According to DFT (r2SCAN), Ni4Ga3Si in R3 has a share of sunlight that a flat surface absorbs of 46 %, a plasmonic quality −ε1/ε2 at 532 nm of 0.00, a reflectance at 532 nm of 53 %, a transmittance of daylight through a film 10 nm thick of 21 % and a contrast of the reflectance between polarisations at 532 nm of 0 points.
According to r²SCAN+rVV10, InNbS2 in P-6m2, hexagonal has a share of sunlight that a flat surface absorbs of 56 %, a plasmonic quality −ε1/ε2 at 633 nm of 0.00 and a reflectance at 633 nm of 41 %.
According to r²SCAN+rVV10, BiNaPb in Cmmm, orthorhombic has a share of sunlight that a flat surface absorbs of 28 %, a plasmonic quality −ε1/ε2 at 250 nm of 0.57 and a ratio of the second-greatest to the greatest of the three principal plasma energies of 0.96.
According to DFT (PBEsol), CrP2W in P63/mmc, hexagonal (wavelength: 633, thickness: 10) has a share of sunlight that a flat surface absorbs of 48 %, a share of daylight that a film 10 nm thick passes of 29 % and a width of the hyperbolic range of photon energy of 0.00 eV.
According to r²SCAN+rVV10, AlAuSi in F-43m, cubic has a share of sunlight that a flat surface absorbs of 49 %, a plasmonic quality −ε1/ε2 at 633 nm of 0.00, a reflectance at 633 nm of 42 %, a transmittance of daylight through a film 10 nm thick of 30 %, a contrast of the reflectance between polarisations at 633 nm of 0 points and a mean ε2 of the transitions between bands from 800 to 2500 nm of 15.0.
At the DFT (r2SCAN) level, L12 Mg3In in Pm-3m shows a share of sunlight that a flat surface absorbs of 16 %, a plasmonic quality −ε1/ε2 at 532 nm of 1.44, a reflectance at 532 nm of 79 %, a transmittance of daylight through a film 10 nm thick of 19 % and a contrast of the reflectance between polarisations at 532 nm of 0 points.
According to DFT (r2SCAN), AsCuTe in P21/m, monoclinic has a share of sunlight that a flat surface absorbs of 56 %, a plasmonic quality −ε1/ε2 at 633 nm of 0.00, a reflectance at 633 nm of 30 % and a transmittance of daylight through a film 10 nm thick of 53 %.
According to DFT (r2SCAN), Ir2Rh3Sc in R-3m, rhombohedral has a share of sunlight that a flat surface absorbs of 27 %, a plasmonic quality −ε1/ε2 at 633 nm of 0.70, a reflectance at 633 nm of 74 %, a transmittance of daylight through a film 10 nm thick of 16 %, a contrast of the reflectance between polarisations at 633 nm of 4 points and a mean ε2 of the transitions between bands from 800 to 2500 nm of 76.5.
According to DFT (r2SCAN), NbS4Sn in P-3m1, trigonal has a share of sunlight that a flat surface absorbs of 73 %, a transmittance of daylight through a film 200 nm thick of 4 %, a ratio of the second-greatest to the greatest of the three principal plasma energies of 1, a reflectance at 555 nm of 26 %, a plasmonic quality −ε1/ε2 at 555 nm of 0.00 and a contrast of the reflectance between polarisations at 555 nm of 2 points.
According to r²SCAN+rVV10, Ni2SbTe in P-6m2, hexagonal has a share of sunlight that a flat surface absorbs of 34 % and a plasmonic quality −ε1/ε2 at 800 nm of 0.86.
At the DFT (r2SCAN) level, B4MgW in P6/mmm, hexagonal shows a share of sunlight that a flat surface absorbs of 42 %, a plasmonic quality −ε1/ε2 at 633 nm of 0.32, a reflectance at 633 nm of 57 % and a transmittance of daylight through a film 10 nm thick of 35 %.
At the DFT (r2SCAN) level, titanium monosulfide in P63/mmc, hexagonal shows a share of sunlight that a flat surface absorbs of 41 %, a plasmonic quality −ε1/ε2 at 633 nm of 0.22, a reflectance at 633 nm of 56 %, a transmittance of daylight through a film 10 nm thick of 28 %, a contrast of the reflectance between polarisations at 633 nm of 6 points and a mean ε2 of the transitions between bands from 800 to 2500 nm of 40.0.
According to DFT (r2SCAN), LuNiSi in Pnma, orthorhombic has a share of sunlight that a flat surface absorbs of 49 %, a plasmonic quality −ε1/ε2 at 633 nm of 0.00, a reflectance at 633 nm of 50 % and a transmittance of daylight through a film 10 nm thick of 29 %.
According to DFT (r2SCAN), ZrBe13 in Fm-3c has a share of sunlight that a flat surface absorbs of 46 %, a plasmonic quality −ε1/ε2 at 555 nm of 0.00, a reflectance at 555 nm of 48 %, a transmittance of daylight through a film 10 nm thick of 24 %, a contrast of the reflectance between polarisations at 555 nm of 0 points and a ratio of the second-greatest to the greatest of the three principal plasma energies of 1.
According to DFT (r2SCAN), Al3Pd4Zn in Im-3m, cubic has a share of sunlight that a flat surface absorbs of 23 %, a plasmonic quality −ε1/ε2 at 633 nm of 4.02, a reflectance at 633 nm of 86 % and a transmittance of daylight through a film 10 nm thick of 68 %.
According to DFT (r2SCAN), CaPPt in P-6m2, hexagonal has a share of sunlight that a flat surface absorbs of 46 %, a plasmonic quality −ε1/ε2 at 800 nm of 0.54, a reflectance at 800 nm of 56 %, a transmittance of daylight through a film 10 nm thick of 58 % and a contrast of the reflectance between polarisations at 800 nm of 54 points.
At the DFT (r2SCAN) level, Cd2LiPt in Fm-3m, cubic shows a share of sunlight that a flat surface absorbs of 22 %, a plasmonic quality −ε1/ε2 at 633 nm of 2.57, a reflectance at 633 nm of 84 %, a transmittance of daylight through a film 10 nm thick of 50 %, a contrast of the reflectance between polarisations at 633 nm of 0 points and a ratio of the second-greatest to the greatest of the three principal plasma energies of 1.
According to DFT (r2SCAN), Ca2CuN2 in I4/mmm, tetragonal has a share of sunlight that a flat surface absorbs of 72 % and a transmittance of daylight through a film 200 nm thick of 18 %.
At the DFT (r2SCAN) level, rutile ruthenium dioxide shows a share of sunlight that a flat surface absorbs of 57 % and a transmittance of daylight through a film 200 nm thick of 0.0 %.
At the r²SCAN+rVV10 level, MoTa4Te2 in I4/mmm, tetragonal shows a share of sunlight that a flat surface absorbs of 47 %, a plasmonic quality −ε1/ε2 at 633 nm of 0.00 and a reflectance at 633 nm of 52 %.
At the DFT (r2SCAN) level, Zr3NiO in Cmcm shows a share of sunlight that a flat surface absorbs of 44 %, a plasmonic quality −ε1/ε2 at 633 nm of 0.08, a reflectance at 633 nm of 57 % and a transmittance of daylight through a film 10 nm thick of 25 %.
According to DFT (r2SCAN), calcium diantimonide in P21/m, monoclinic has a share of sunlight that a flat surface absorbs of 48 %, a plasmonic quality −ε1/ε2 at 300 nm of 0.19, a reflectance at 300 nm of 49 %, a transmittance of daylight through a film 10 nm thick of 18 % and a contrast of the reflectance between polarisations at 300 nm of 6 points.
According to DFT (r2SCAN), LiSb2Sn in R-3m, rhombohedral has a share of sunlight that a flat surface absorbs of 37 %, a plasmonic quality −ε1/ε2 at 350 nm of 0.42, a reflectance at 350 nm of 64 %, a transmittance of daylight through a film 10 nm thick of 26 % and a contrast of the reflectance between polarisations at 350 nm of 2 points.
According to DFT (r2SCAN), CaGe2Pt2 in I4/mmm, tetragonal has a share of sunlight that a flat surface absorbs of 38 %, a plasmonic quality −ε1/ε2 at 633 nm of 0.59, a reflectance at 633 nm of 54 %, a transmittance of daylight through a film 10 nm thick of 48 % and a contrast of the reflectance between polarisations at 633 nm of 20 points.